Computed values

When 2H-SnS2 is calculated with HSE06+D3, the E_f is -0.52 eV atom⁻¹. Experiment gives it a formation enthalpy of -153.6 kJ/mol (298 K).